crystal	symmetry	method	remark	piezoelectric constant d21 [pC/N]	piezoelectric constant d22 [pC/N]	piezoelectric constant d23 [pC/N]	piezoelectric constant d24 [pC/N]	piezoelectric constant d25 [pC/N]	piezoelectric constant d26 [pC/N]
GaSe2	P1	r2SCAN+rVV10 and r2SCAN	signs depend on the cell's orientation	2.9	22.2	-3.1	0.3	-0.5	25.1